formula; symmetry; system; method; Sommerfeld constant [mJ/(mol K²)]
MoPt2; Immm; -; PBEsol+DMFT; 4.713
Co4CuSe8; F-43m; uniaxial [001] strain of +1.2%; PBEsol+DMFT; 24.65
Ba2IrNiZn6; R-3m; -; PBEsol+DMFT; 8.09
D022 TaNi3; I4/mmm; -; PBEsol+DMFT; 3.972